Task: estimate the r2SCAN+rVV10 result for InZnBa2N [No. 11].
Answer: conventional cell volume (Z = 2) 289.8 Å³

Task: estimate the SevenNet-0 (machine-learned potential) result for Pb4Zr2HfSnO12 [I4mm].
Answer: conventional cell volume 590.2 Å³ and number of atoms in the cell 40

Task: estimate the HSE result for Sr2Ta2O7 [C2/m].
Answer: conventional cell volume 392.2 Å³ and number of atoms in the cell 22

Q: What does r2SCAN+D3(BJ)-ATM give for C4H12Br2CuN20 [No. 104]?
A: The conventional cell volume is 835.8 Å³ and the number of formula units Z is 2.